Calculated properties

Q: What does DFT-r2SCAN give for BaZnGeSe4 (Ama2)?
A: The hydrostatic piezoelectric coefficient is 2.8 pC/N, the least principal strain coefficient in a field along the polar axis is 0.1 pC/N, the largest piezoelectric shear coefficient is 7.7 pC/N and the largest coupling of a shear thickness vibration is 0.9 %.